Calculated properties

[r2SCAN] RuTbAsO (P4/nmm, No. 129), Mössbauer hyperfine parameters of 99Ru: Ru Mössbauer shift δ (w.r.t. Ru metal) = -0.47 mm/s, Mössbauer quadrupole coupling of ruthenium = 0.37 mm/s, principal component of the electric field gradient at the ruthenium site = 4.78 ×10²¹ V/m², EFG asymmetry (Ru) = 0.00